{"compound": "ordered AlTe0.5Se0.5", "space_group": "P-6m2", "method": "r²SCAN+rVV10", "magnetic moment [Bohr magnetons per atom]": 0.00}